[r2SCAN meta-GGA] trigonal ScGa4AlN6 [P3m1]: computed direct band gap = 2.727 eV
[PET-OMAD-S (machine-learned potential)] orthorhombic Ba2Mn2FeCoP4 [C222], at 6 gigapascals: minimum optical phonon frequency ω_min at the Γ point (imaginary modes negative) = 110.9 cm⁻¹
[HSE06 hybrid DFT] rhombohedral Zr3V3Au2 [R32]: computed bandgap = 0.00 eV
[r2SCAN meta-GGA] orthorhombic La2AgIn3 [Pmm2]: ⟨q_Bader⟩(La) = 1.36 e, ⟨q_Bader⟩(Ag) = -0.76 e, ⟨q_Bader⟩(In) = -0.66 e
[r2SCAN with spin–orbit coupling] monoclinic rubidium diuranate (Rb2U2O7) [P21/c]: intrinsic Seebeck coefficient at 900 K = -98 uV/K
[r2SCAN meta-GGA] NaSi [C2/c], at 300 K: lattice thermal conductivity = 0.73 W/(m K), isotopically pure lattice thermal conductivity = 0.73 W/(m K), lattice thermal conductivity at a grain size of 100 nm = 0.68 W/(m K), lattice thermal diffusivity = 0.46 mm²/s, volumetric heat capacity at constant volume = 1.60 MJ/(m³ K), mode-heat-capacity-weighted average anharmonic linewidth as a percentage of frequency = 7.7
[r2SCAN+rVV10] Pnma Ca2Ge(100) on P2/c ZnWO4(010): ideal work of separation (W_sep) = 1.17 J/m^2, minimum atom–atom distance between film and substrate = 2.26 angstrom, interface dipole = -1.53 eV
[DFT (PBEsol)] tetragonal ordered Ga0.5Sc0.5BN2 [I-4m2]: minimum optical phonon frequency ω_min at the Γ point (imaginary modes negative) = -462.5 cm⁻¹
[HSE06 hybrid DFT] tetragonal Ag2CuAl2 [I4/mmm], lattice parameters set to Ag2CuIn2 values: average DOS within approximately ±0.2 eV of the Fermi level = 0.300 states/eV per atom
[r2SCAN meta-GGA] tetragonal ScNbSi [P4/nmm]: computed bandgap = 0.00 eV
[HISS] cubic ordered Mn3In0.5Ga0.5C [Fm-3m], [001] axis strained uniaxially by -2%: average DOS within approximately ±0.2 eV of the Fermi level = 0.118 states/eV per atom, DOS spin polarization near E_F = 77.35 %, highest spin moment of any atom = 3.995 μ_B, strain energy per atom = 3.843 meV per atom, σ_uniaxial (tensile > 0) = -4.200 GPa
[r2SCAN+rVV10 with HSE06 band edges] cubic RuAl(110)/orthorhombic InOF(101) (remark: this method failed a lab check: a barrier's change between two metals on one substrate): electron injection barrier = -0.25 eV, hole injection barrier = 3.40 eV
[r2SCAN meta-GGA] cubic neptunium dihydride (NpH2) [Fm-3m], +0.8% biaxial strain parallel to (001) (remark: not the ground state; doubtful: the cells may be in different spin or electronic states, so their differences needn't come from the stated change): strain energy per atom = -1.598 meV per atom, average in-plane normal stress (+ tensile, − compressive) = -0.181 GPa
[r2SCAN meta-GGA] AgNO3 [R-3c]: principal component of the electric field gradient at the oxygen site = 21.6 ×10²¹ V/m², EFG asymmetry parameter η at the O site = 0.82, size of the O NMR quadrupolar coupling C_Q = 13.4 MHz, highest zero-field quadrupole resonance frequency of the O nuclei = 3.64 MHz
[Boltzmann equation in r2SCAN+U] triclinic AgV2O6 [P-1] (remark: without scattering by spins): ratio of κ_ph along the most conductive direction to that along the least conductive (300 K, Boltzmann equation, r²SCAN+U) = 2.08, lattice thermal conductivity along the least conductive direction at 300 K (r2SCAN+U) = 3.57 W/(m K), κ_l,avg (300 K, phonon BTE, r2SCAN+U) = 5.66 W/(m K)
[r2SCAN+rVV10] tetragonal AgAlSiSe4 [I-4]: C16 = 0.5 GPa